Computed values

| crystal | symmetry | case | method | remark | result |
|---|---|---|---|---|---|
| Ba2Au4Zn3Bi | P-4m2 | - | DFT (r2SCAN) | - | permittivity at 633 nm (ε1) -9.2; permittivity at 633 nm (ε2) 17 |
| hexagonal KCuTe | #194 | - | derived from VASP (r²SCAN) and from the RPA on formation and cohesion (on r²SCAN's orbitals) | - | excess of the RPA's formation energy over the functional's -0.039 eV per atom |
| MgHf3 | Pm-3m | (221) surface | DFT (r2SCAN) | - | work function 3.8 eV |
| orthorhombic CaIrSb | #62 | 193Ir Mössbauer spectroscopy | DFT (r2SCAN) | - | isomer shift against Ir metal (Ir) -0.06 mm/s |
| tetragonal ScTiCoRu | #99 | - | r²SCAN with spin–orbit coupling | - | orbital moments (spins along c, Co) 0.038 μB; orbital moments (spins along a, Co) 0.037 μB |
| monoclinic TlZnInBr₄ | #11 | - | r²SCAN+rVV10 | - | distance to the next valence band 0.00 eV |
| Au3In2 | P-3m1 | - | TPSS | - | calculated band gap 0.0 eV |
| Au(001)/WO₃(010) interface | - | - | r²SCAN+rVV10 | this method failed a lab check: a work of adhesion's change between two substrates | work of separation 0.460 J/m²; work of adhesion (at most twice the metal's surface energy) 0.463 J/m²; contact angle 132 degrees |
| tetragonal WCrRh₆ | #123 | - | r²SCAN with spin–orbit coupling | - | orbital moments (spins along c, W) -0.011 μB; orbital moments (spins along a, W) -0.023 μB |
| orthorhombic La₂InSn₃Al₄ | #38 | - | DFT (r2SCAN) | doubtful: it relaxed to a cell whose proportions differ from the given one's by over 8% | formation energy -0.3 eV per atom |
| PdCu2Zn | P4/mmm | - | DFT (r2SCAN) | - | bulk modulus 160 GPa |
| tetragonal Zr₂InAl | #123 | -0.5% isotropic strain within the (100) plane | DFT (LDA) | without LO-TO splitting | highest zone-center phonon frequency 319 cm⁻¹ |
| rhombohedral Mg₃ZnSi₃As₆Se | #146 | - | r²SCANh | - | volume 23 Å³ per atom |
| ScAg2Zn3 | P6/mmm | - | PET-MAD-S 1.6 (machine-learned potential) | - | elastic constant C44 36.23 GPa; Poisson's ratio (Hill average) 0.287; longitudinal speed of sound in a polycrystal 4.400 km/s; transverse speed of sound in a polycrystal 2.406 km/s; elastic Debye temperature 311.2 K |
| trigonal CaZn₂As₂ | #164 | substitutional Al on the Zn site (Al_Zn), under the most favorable growth conditions for the defect | r²SCAN with HSE06 band edges | - | formation energy with Fermi level at valence band top (charge +1) -0.25 eV; formation energy with Fermi level at valence band top (charge 0) 1.03 eV |
| Ce2NiGa10 | I4/mmm | (101) surface, ending in Ga over Ga, Ga, Ga and Ce | DFT (r2SCAN) | - | work function 4.2 eV |
| Hg0.25Mg0.75Te/MgTe on CdTe(001) | - | - | HSE06 with spin–orbit coupling | - | electron barrier from the first layer into the second 0.799 eV; hole barrier from the first layer into the second 0.337 eV; calculated first layer's gap 1.799 eV; calculated second layer's gap 2.935 eV |
| triclinic ScZr₉O₂₀(110) | #1 | 5 O termination above ScZr₄ and, on the other side, 5 O termination above 5 Zr | DFT (r2SCAN) | - | mean surface energy 1.14 J/m²; mean tensile surface stress averaged over directions 0.8 N/m |
| triclinic SrCo₂(AsO₄)₂ | #2 | - | r²SCAN+U | - | energy above hull 0.0 meV/atom; density 4.81 g/cm³ |
| delafossite silver ferrite | #166 | T/K = 600 | r²SCAN+U | - | cubic forces at classical thermal displacements percent of harmonic 26; four phonon percent of heat carrying phonons scattering 23; tunnelling percent of conductivity 3 |
| Ga3Al2P3S3 | Pmm2 | Mg on Al's site | r²SCAN with HSE06 band edges | further charges may be stable | transition level above valence band (0/-1) 0.90 eV; transition level below conduction band (0/-1) 1.78 eV |
| rhombohedral CuFe₃Cr₈S₁₆ | #160 | - | hybrid DFT (HSE06) | - | calculated band gap 1.0 eV |
| cubic Pb₂AlTaO₆ | #225 | at a pressure of 1.5 GPa | SevenNet-0 (machine-learned potential) | - | volume 12 Å³ per atom |
| tetragonal La₂Pd₄Ge₃P | #115 | - | DFT (r2SCAN) | - | shear modulus 34.8 GPa; Young's modulus 95.1 GPa; Poisson ratio 0.36; density 8.24 g/cm³; hydrostatic bulk modulus 117 GPa; universal anisotropy index 0.15 |
| Bi(0001) on Ca-ended CaZrO3(010) (orthorhombic perovskite structure) | - | - | r²SCAN+rVV10 | - | spacing 2.55 Å |
| tetragonal CaNiCuP₂ | #119 | - | DFT (r2SCAN) | - | bulk modulus 116 GPa |
| 4H-silicon carbide | - | F–Ge defect pair (F_C–Ge_Si) | DFT (r2SCAN) | - | lowest energy found relative to the nearest pair (charge +3, 3.61 Å apart) 0.22 eV; lowest energy found relative to the nearest pair (charge +3, 3.62 Å apart) 0.21 eV |
| Pnma LaFeO₃(100)/Fm-3m KCl(110) heterojunction | - | - | r²SCAN+rVV10 with HSE06 band edges | - | valence offset (film less substrate) 1.51 eV; conduction offset (film less substrate) -1.43 eV |
| Sr3Al2SnSi | Imm2 | - | DFT (r2SCAN) | - | interband ε2 (3 eV) 14; interband ε2 (5 eV) 5.0 |
| monoclinic Zr₃O₃N₂ | #8 | T/K = 600 | DFT (r2SCAN) | - | lattice thermal conductivity (a) 4.4 W/(m K); lattice thermal conductivity (b) 6.0 W/(m K); lattice thermal conductivity (c) 5.8 W/(m K) |
| triclinic Lu₅Y₁₁O₂₄ | #1 | - | DFT (r2SCAN) | - | gap slope with pressure 19.5 meV/GPa; calculated gap slope with log volume -3.00 eV; calculated least direct gap slope with log volume -3.02 eV; hydrostatic bulk modulus 154 GPa |
| rhombohedral PdSnF₆ | #148 | - | DFT (r2SCAN) | the magnetic order is undecided | largest atomic moment 1.47 μB; magnetisation 0.21 T; lead of parallel spins over the best other order -3 meV per magnetic atom |